Simulation summary

Mo5As4 (space group I4/m) / r2SCAN meta-GGA / N(E_F) 0.41 per eV per atom
YF3 (space group P-3c1), (0001) facet, terminated by 3 F over F / r2SCAN meta-GGA / computed surface bandgap E_g 8.24 eV
Tl3Pd2Na (space group Cmcm) / r2SCAN meta-GGA / enthalpy of formation -0.21 eV per atom
Pd6WTi (space group P6_3/mmc), (20-21) facet / r2SCAN meta-GGA / γ_surf 1.91 J/m^2
Ni2Ca2Sr (space group C2/c) / r2SCAN meta-GGA / average Bader volume of Sr 24.0 Å3 / average Bader volume of Ca 23.0 Å3 / average Bader volume of Ni 34.9 Å3
Si, interstitial Si (Si_i) / r2SCAN meta-GGA / metastable (2+/1+) double donor level above the valence band 0.42 eV / metastable (1+/0) donor level above the valence band 0.46 eV
Cu(111) coating on Mg-terminated aluminium diboride-type MgB2(0001) / r2SCAN+rVV10 / ideal work of separation (W_sep) 2.88 J/m^2 / adhesion work (no more than twice the surface energy of the metal) 2.88 J/m^2 / contact angle (CA) 56 degrees / interlayer distance at the interface 2.30 Å
Cr3TaS8 (space group R-3m), up-up-down magnetic order / r2SCAN meta-GGA / density of states N(E) averaged over approximately E_F ± 0.4 eV 0.519 states/eV per atom / near-E_F spin polarization 18.96 % / highest spin magnetic moment among all atomic sites 2.520 Bohr magnetons / magnetic energy difference ΔE vs. the FM-start calculation 86.52 meV per Cr atom
CrNi2Se6 (space group C2/m) / r2SCAN+rVV10 / C46 -2.6 GPa
Cu2Ni3Co (space group P2/m) / PBEsol+DMFT / largest persistent d-electron local moment in the paramagnet 1.207 Bohr magnetons / largest instantaneous d-shell magnetic moment 1.707 Bohr magnetons / m*/m_band 2.813
film of cubic GeTe(100) on hexagonal BN(0001) / r2SCAN+rVV10 / separation work 0.34 J/m^2 / minimum distance across the interface d_min 3.62 Å / interface dipole 0.28 eV
In7Br9 (space group Pa-3) / r2SCAN+rVV10 / effective mass of electrons 0.84 mₑ